According to r2SCAN, tetragonal GaAlP₂ in P-4m2 has a heat capacity Cv at 50 K of 14.4 J/(mol K), a heat capacity Cv at 100 K of 37.6 J/(mol K), a heat capacity Cv at 200 K of 70.4 J/(mol K), a heat capacity Cv at 298 K of 84.0 J/(mol K), a heat capacity Cv at 600 K of 95.6 J/(mol K) and a heat capacity Cv at 1000 K of 98.0 J/(mol K).
At the PBEsol+DMFT level, tetragonal NbTe₄ in P4/mcc ((100) plane strained biaxially by -1.5%) shows a γel of 3.410 mJ/(mol K²).
At the r2SCAN level, tetragonal NbNi₁₄Sn in P4/mmm shows an energy above the ground-state hull of 53 meV/atom, a crystal binding energy relative to isolated atoms of 4.73 eV atom⁻¹, a density of states at the Fermi level of 0.87 per eV per atom, an unrenormalised electronic heat capacity coefficient of 32.6 mJ/(mol K²), a mass density of 9.37 g/cc and a formation energy with SOC of -0.052 eV atom⁻¹.
According to r2SCAN, tetragonal V₂RhAu in P4/mmm has an energy above the ground-state hull of 78 meV/atom, a crystal binding energy relative to isolated atoms of 4.79 eV atom⁻¹, a density of states at the Fermi level of 0.83 per eV per atom, an unrenormalised electronic heat capacity coefficient of 7.84 mJ/(mol K²), a mass density of 11.54 g/cc and a formation energy with SOC of -0.269 eV atom⁻¹.
At the r2SCAN level, orthorhombic Ti₆NbAl₅ in Cmmm shows an energy above the ground-state hull of 42 meV/atom, a crystal binding energy relative to isolated atoms of 4.74 eV atom⁻¹, a density of states at the Fermi level of 0.78 per eV per atom, an unrenormalised electronic heat capacity coefficient of 22.0 mJ/(mol K²) and a mass density of 4.37 g/cc.
At the r2SCAN level, Ca2Ir2ZnSn3 in Cm shows an energy above the ground-state hull of 15 meV/atom, a crystal binding energy relative to isolated atoms of 4.28 eV atom⁻¹, a density of states at the Fermi level of 0.41 per eV per atom, an unrenormalised electronic heat capacity coefficient of 7.76 mJ/(mol K²), a mass density of 8.53 g/cc and a formation energy with SOC of -0.564 eV atom⁻¹.
According to r2SCAN, orthorhombic Ca₂Cu₃As₄ in Ibam has an energy above the ground-state hull of 0.0 meV/atom, a crystal binding energy relative to isolated atoms of 3.68 eV atom⁻¹, a density of states at the Fermi level of 0.21 per eV per atom, an unrenormalised electronic heat capacity coefficient of 4.41 mJ/(mol K²) and a mass density of 5.61 g/cc.
According to r2SCAN, cubic MnPt₆In in Fm-3m has an energy above the ground-state hull of 22 meV/atom, a crystal binding energy relative to isolated atoms of 5.42 eV atom⁻¹, a density of states at the Fermi level of 0.93 per eV per atom, an unrenormalised electronic heat capacity coefficient of 17.60 mJ/(mol K²), a mass density of 17.8 g/cc and a formation energy with SOC of -0.424 eV atom⁻¹.
At the r2SCAN level, rhombohedral Sr₃Pt₇Zn₂ in R-3m shows an energy above the ground-state hull of 6 meV/atom, a crystal binding energy relative to isolated atoms of 4.89 eV atom⁻¹, a density of states at the Fermi level of 0.46 per eV per atom, an unrenormalised electronic heat capacity coefficient of 13.1 mJ/(mol K²), a mass density of 12.77 g/cc and a formation energy with SOC of -0.847 eV atom⁻¹.
At the r2SCAN level, hexagonal MnAs shows an energy above the ground-state hull of 0.0 meV/atom, a crystal binding energy relative to isolated atoms of 3.50 eV atom⁻¹, a density of states at the Fermi level of 0.40 per eV per atom, an unrenormalised electronic heat capacity coefficient of 1.88 mJ/(mol K²) and a mass density of 6.21 g/cc. When it is measured, the density is 6.2 g/cm³ (hexagonal, X-ray diffraction).
According to r2SCAN+rVV10, harmonic, at constant volume, metacinnabar (HgS) has a harmonic vibrational heat capacity at 298 K calculated with r2SCAN of 47.0 J/(mol K). As measured, HgS (F-43m) has a heat capacity of 48.8 J/(mol K) (sphalerite, 300 K).
At the PBEsol+DMFT level, orthorhombic PtAu₂Ni₄ in Cmmm shows a γel of 65.170 mJ/(mol K²).
According to r2SCAN, AuSn alloyed with Ag at 4 of 10 Au positions and Ga at 1 of 10 Sn positions has a volumetric change from elements to compound of 2.45 %, a formation enthalpy ΔHf of -0.1175 eV/atom and an E(compound) − E(competing phases) of 0.0279 eV/atom.
At the r2SCAN level, cubic EuNi₂ in Fd-3m shows an energy above the ground-state hull of 0.0 meV/atom, a crystal binding energy relative to isolated atoms of 3.98 eV atom⁻¹, a density of states at the Fermi level of 1.25 per eV per atom, an unrenormalised electronic heat capacity coefficient of 8.85 mJ/(mol K²) and a mass density of 9.52 g/cc.
At the r2SCAN+rVV10 level, orthorhombic Ba₂MnSbSe₅ in Cmc2₁ shows an energy above the ground-state hull of 52 meV/atom, a crystal binding energy relative to isolated atoms of 4.04 eV atom⁻¹, a density of states at the Fermi level of 0.41 per eV per atom, an unrenormalised electronic heat capacity coefficient of 8.64 mJ/(mol K²), a mass density of 5.38 g/cc and a formation energy with SOC of -1.348 eV atom⁻¹.
At the r2SCAN level, cubic Zr₃Ga in Pm-3m shows an energy above the ground-state hull of 47 meV/atom, a crystal binding energy relative to isolated atoms of 5.33 eV atom⁻¹, a density of states at the Fermi level of 0.64 per eV per atom, an unrenormalised electronic heat capacity coefficient of 6.04 mJ/(mol K²) and a mass density of 6.96 g/cc.